Computed values

We ran DFT-PBE on Cd1 Sb1 (Fm-3m) and found that its unit cell volume (Z = 4) is 217.0 Å³.
When Cd1 Mg1 Se3 Te1 Zn2 (Pm) is calculated with DFT-PBEsol, the unit cell volume is 417.2 Å³ and the number of formula units Z is 2.
We ran DFT-r2SCAN on La2 Mg3 Zn1 (P6_3/mmc) and found that its unit cell volume is 311.5 Å³ and its number of atoms in the cell is 12.
We ran DFT-PBEsol on Cd1 O4 Zn3 (Cm) and found that its unit cell volume is 204.7 Å³ and its number of atoms in the cell is 16.
We ran DFT-HSE06 on Ag2 Cd1 Ge1 S2 Se2 (C2) and found that its unit cell volume (Z = 2) is 397.9 Å³.
When Ag1 Au1 Zn4 Zr6 (I4/mmm) is calculated with SevenNet-l3i5 (machine-learned potential) (remark: doubtful: it relaxed to a cell whose proportions differ from the given one's by over 8%), the unit cell volume is 464.3 Å³ and the number of formula units Z is 2.
We ran DFT-r2SCAN on chalcopyrite ZnGeAs2 and found that its unit cell volume (Z = 4) is 359.6 Å³.
We ran SG4 on B20 CoSi (P2_13) and found that its unit cell volume (8 atoms) is 84.34 Å³.
When Co5 Pt1 (P2/m) is calculated with PET-OMat-S (machine-learned potential), the unit cell volume (6 atoms) is 70.98 Å³ and the volume per atom is 11.83 Å³.
We ran DFT-r2SCAN on Sc5GaN6 (C2/m) and found that its unit cell volume (24 atoms) is 268.2 Å³.
We ran MACE-MPA-0 (machine-learned potential) on Ge3 Hf1 O8 (Pmmm) and found that its unit cell volume (12 atoms) is 126.2 Å³ and its volume per atom is 10.51 Å³.
When H4 Li3 Na1 Se4 (P2) is calculated with DFT-r2SCAN, the unit cell volume (12 atoms) is 237.4 Å³.
When Zr3GaN (Cmcm) is calculated with SevenNet-0 (machine-learned potential), the unit cell volume is 346.9 Å³ and the number of formula units Z is 4.
We ran r2SCAN+U on Ba1 O6 Pa1 U1 (P2_12_12_1) and found that its unit cell volume (Z = 4) is 617.4 Å³.
We ran r2SCAN+D3(BJ) on Ag1 B1 O2 (C2/c) and found that its unit cell volume is 191.6 Å³ and its number of formula units Z is 4.
When Mg2 Sn1 Y3 (P-3m1) is calculated with DFT-PBEsol, the unit cell volume is 154.5 Å³, the number of formula units Z is 1 and the volume per atom is 25.75 Å³.
We ran PBE+D3(BJ) on 1T-HfSe2 (P-3m1) and found that its unit cell volume (Z = 1) is 72.61 Å³.
When Ba2MgCr3O9 (Fmm2) is calculated with PBE+U, the unit cell volume (120 atoms) is 1423 Å³.
We ran DFT-r2SCAN on Ca3 In1 N3 (P6_3/m) and found that its unit cell volume (14 atoms) is 240.7 Å³.
We ran DFT-PBEsol on Co4 Ge1 Si1 (Pmc2_1) and found that its unit cell volume is 128.0 Å³, its number of formula units Z is 2 and its volume per atom is 10.67 Å³.
We ran Vashishta (force field) on alpha-quartz SiO2 (P3121) and found that its unit cell volume (9 atoms) is 113.2 Å³.
We ran DFT-PBE on Al3P3N8 (R-3m) and found that its unit cell volume (hexagonal axes) is 356.2 Å³ and its number of atoms in the cell is 42.
We ran HSE06+D3(BJ) on V3Se2 (I4/mmm) and found that its unit cell volume is 148.4 Å³, its number of atoms in the cell is 10 and its volume per atom is 14.84 Å³.
We ran DFT-r2SCAN on Hf2SbAs (R3m) and found that its unit cell volume (hexagonal axes, 12 atoms) is 260.0 Å³.
We ran DFT-HSE06 on Co1 Ir1 Nb1 Ru1 (Pmmm) and found that its unit cell volume (4 atoms) is 54.16 Å³ and its volume per atom is 13.54 Å³.
We ran GFN1-xTB (tight binding) on C1 Ge3 Si4 (Pm) and found that its unit cell volume (Z = 2) is 322.4 Å³.
We ran DFT (LDA) on YGaN2 (P3m1) and found that its unit cell volume is 57.20 Å³ and its number of atoms in the cell is 4.
When InGa6P7 (R3m) is calculated with optB88-vdW, the unit cell volume (hexagonal axes, 42 atoms) is 919.2 Å³ and the volume per atom is 21.89 Å³.
We ran DFT-PBEsol on Se1 Te1 Zn2 (R3m) and found that its unit cell volume (hexagonal axes) is 301.8 Å³, its number of formula units Z is 3 and its volume per atom is 25.15 Å³.
When Co15Ga16 (Fm-3m) is calculated with DFT-r2SCAN, the unit cell volume is 1478 Å³ and the number of formula units Z is 4.
We ran DFT-PBEsol on cubic double perovskite Sr2IrNiO6 and found that its unit cell volume (Z = 4) is 473.7 Å³.
We ran DFT-PBEsol on Pb4 S7 Se1 Ta4 (Cm) and found that its unit cell volume is 689.6 Å³ and its number of formula units Z is 2.